First-principles data

ScInN₂ (space group P4/mmm); DFT-PBEsol; cell volume V: 47.51 Å³; number of formula units Z: 1
iron (space group Fm3̄m); DFT-PBEsol (remark: doubtful); unit cell volume (4 atoms): 39.46 Å³
molybdenum diiodide (space group Cmce); B3LYP (remark: it relaxed far from the starting structure); unit cell volume (72 atoms): 3196 Å³
Ca4Ir3RhAg2 (space group Cm); r2SCAN+SOC; conventional cell volume: 426.0 Å³; number of formula units Z: 2
Ga₃SbAs₂ (space group Imm2); PET-MAD-S 1.6 (machine-learned potential); unit cell volume: 296.6 Å³; number of formula units Z: 2; volume per atom: 24.71 Å³
YRh₂Zn₃ (space group P6/mmm); DFT-r2SCAN; unit cell volume (Z = 1): 99.18 Å³
magnesium zirconate (space group P4mm); PBE+D3(BJ); cell volume V: 71.24 Å³; number of atoms in the cell: 5; volume per atom: 14.25 Å³
Mg₂GaPN₄ (space group Pmn2₁); PET-OMat-S (machine-learned potential); unit-cell volume: 180.5 Å³; number of formula units Z: 2
Y₄Lu₄C₃N (space group C2/m); DFT-PBEsol; unit cell volume (Z = 2): 492.4 Å³; volume per atom: 20.52 Å³
Zr₂W₃TiC₆ (space group P4mm); DFT-r2SCAN; conventional cell volume: 133.9 Å³; number of atoms in the cell: 12
Al₈Se₅S₃ (space group Pm); PBE+D3(BJ); cell volume V: 375.5 Å³; number of atoms in the cell: 16
Hf4AlAsN2 (space group P-6m2); AM05; volume of the unit cell (8 atoms): 120.8 Å³
TaWMo4CuIr (space group Pmm2); DFT-PBEsol; conventional cell volume (8 atoms): 120.7 Å³; volume per atom: 15.09 Å³
ScTaFe₃Pt₃ (space group P4̄m2); DFT-PBE; unit cell volume (Z = 1): 117.6 Å³
Ta₅Pb (space group Cmmm); rVV10; conventional cell volume (Z = 2): 234.6 Å³; volume per atom: 19.55 Å³
Pd₃CuZn₄ (space group P4/mmm); DFT-r2SCAN; volume of the unit cell: 108.5 Å³; number of atoms in the cell: 8